DFT results

cubic Ta3W5 (#229) | EAM (force field) | B0: 260 GPa
orthorhombic CoFeO(PO4) (#62) | r²SCAN+U | B0: 152 GPa
cubic MgCu4In (#216) | r²SCAN | B0: 114 GPa
orthorhombic La4ON3 (#65) | r²SCAN | B0: 133 GPa
monoclinic Y2RhSb (#11) | r²SCAN | B0: 83 GPa
UO2(OH)2 (Cmce) | r²SCAN+rVV10 | B0: 66 GPa
pyrite-type platinum diantimonide | BEEF-vdW | B0: 91 GPa
rock-salt lutetium monotelluride (#225) | r²SCAN+rVV10 | B0: 75 GPa
Sc2VAlN (P4/mmm) | GGA-PBEsol | B0: 136 GPa
hexagonal ErPt5 (#191) | r²SCAN | B0: 211 GPa
cubic Au4Ca4BiSb3 (#215) | PET-MAD-S 1.6 (machine-learned potential) | B0: 57 GPa
tetragonal Cd4ZnO5 (#82) | r²SCAN | B0: 115 GPa
AgAl6 (I4/mmm) | EAM (force field) | B0: 85 GPa
orthorhombic gadolinium ferrite | LAK | B0: 178 GPa [experiment: bulk modulus = 182 GPa (GdFeO3-type perovskite, isothermal, from high-pressure compression)]
monoclinic SrNi2 (#12) | r²SCAN | B0: 68 GPa
trigonal NaMgRhF6 (#163) | r²SCAN | B0: 48 GPa